Simulation summary

Q: What does DFT (PBEsol) give for FeNbGe2 (space group Pmmn) (90° spin spiral)?
A: The calculated energy gap is 0.00 eV.

Q: What does hybrid DFT (HSE06) give for Mn2CrSe3S (space group Cm)?
A: The calculated energy gap is 0.00 eV.

Q: What does DFT (LDA) give for Mo2Zn (space group P-3m1)?
A: The calculated energy gap is 0.00 eV.

Task: estimate the DFT (r2SCAN) result for MgFePt2 (space group P4/mmm).
Answer: calculated energy gap 0.00 eV

Task: estimate the hybrid DFT (HSE06) result for SnF2 (space group Cc).
Answer: calculated energy gap 4.02 eV

Q: What does vdW-DF give for BaCoZnAl (space group R3m)?
A: The calculated energy gap is 0.00 eV.

Task: estimate the hybrid DFT (HSE06) result for CoMoO4Cl (space group P4/nmm).
Answer: calculated energy gap 2.84 eV

Q: What does HSEsol give for CaMg2Se3 (space group Immm)?
A: The calculated energy gap is 3.13 eV.